First-principles data

Within DFT-HSE06, monoclinic C$_9$H$_{11}$NO$_4$S (P2$_1$) is found to have a theoretical VBM–CBM gap of 5.2 eV.

Within DFT-r2SCAN, SiC (P63mc) is found to have a high-frequency relative permittivity of 6.61, an ionic dielectric constant ε$_{ion}$ of 3.32, a refractive index of 2.57, a n$_{max}$ − n$_{min}$ of 0.041, a R (below E$_g$) of 0.194 and an electronic polarizability volume of 3.21 Å³ per formula unit. Measurements on SiC (3C, F-43m) find an electronic permittivity of 6.52 (300 K). Measurements on SiC (trigonal) find a refractive index of 2.654 (293 K). Measurements on SiC (α (4H or 6H)) find a size of the birefringence of 0.043 (single crystal, at 589 nm).

Within r²SCAN shifted to the HSE06 gap, rhombohedral Cd2 O6 Pa1 Tl1 (R3) is found to have an energy at which direct absorption first reaches 1 per micrometre of 3.79 eV, a theoretical onset–gap separation (E$_{onset}$ − E$_{gap}$) of 0.83 eV, an energy at which direct absorption first reaches 10 per micrometre of 4.23 eV, a linear absorption coefficient (direct transitions, 589 nm) of 0.00 per μm and an ideal solar cell efficiency η (thickness L = 0.5 μm, direct absorption) of 0.8 %.

Within r²SCAN+rVV10, monoclinic O5 Pt1 Se2 (C2/c) (temp. 300 K) is found to have a median group velocity of heat-carrying phonons along the direction of lowest thermal conductivity of 1.4 km s⁻¹ and a τ$_{median}$ of heat carriers along the axis of smallest κ of 24 ps.

hexagonal Au1 Ga1 Sc1 (P$\bar{6}$m2) was studied in DFT-r2SCAN, where its average Bader volume of Sc equals 11.4 Å3, its average Bader volume of Au equals 25.9 Å3 and its average Bader volume of Ga equals 17.7 Å3.

Within DFT-r2SCAN, cubic O19 Pb4 Ta6 (211) (I23) is found to have a surface energy per unit area of 0.8 J m-2.

Within r²SCAN+rVV10, BiOCl(001) [P4/nmm] covered by VIr$_3$(100) [Pm$\bar{3}$m] is found to have a minimum interfacial distance of 2.39 Å and an interfacial dipole energy of 0.0941 eV.

monoclinic F2 H4 N2 Zr1 (C2/m) was studied in r²SCAN+rVV10 shifted to the HSE06 gap, where its 589 nm refractive index for polarization 43° off the c-axis equals 1.66, its principal refractive index at 589 nm (23° from a) equals 1.69 and its real part of the refractive index for E ∥ b at 589 nm equals 1.87.